DFT results

Task: estimate the HSEsol result for Ru5Ge [P2/m, monoclinic].
Answer: volume of the conventional unit cell 79.75 Å³ and number of atoms in the cell 6

Q: What does GFN1-xTB (tight binding) give for AlB3As4 [Imm2, orthorhombic]?
A: The volume of the conventional unit cell (32 atoms) is 486.1 Å³.

Task: estimate the r2SCAN result for Fe2Co8Rh [C2/m].
Answer: volume of the conventional unit cell 250.8 Å³, number of formula units Z 2 and volume per atom 11.40 Å³

Task: estimate the B3LYP result for La7Ag8RhO16 [R-3m, rhombohedral].
Answer: volume of the conventional unit cell (hexagonal axes, Z = 3) 1838 Å³

Q: What does LDA give for CdPbO3 [R-3c, rhombohedral]?
A: The volume of the conventional unit cell (hexagonal axes) is 417.0 Å³ and the number of formula units Z is 6.

Task: estimate the MACE-MPA-0 (machine-learned potential) result for AuBiSn2O6 [Pmm2, orthorhombic].
Answer: volume of the conventional unit cell 145.6 Å³, number of atoms in the cell 10 and volume per atom 14.56 Å³

Q: What does PBE+D3 give for spinel ZnFe2O4 [Fd-3m, cubic]?
A: The volume of the conventional unit cell (Z = 8) is 602.0 Å³.

Task: estimate the LDA result for Hg3PtSn8 [Pm-3m, cubic].
Answer: volume of the conventional unit cell 310.3 Å³ and number of atoms in the cell 12